| formula | space group | functional | remark | net magnetic moment [μB/atom] |
|---|---|---|---|---|
| Al3Cr4 | I4/mmm, tetragonal | TASK | doubtful | 0.12 |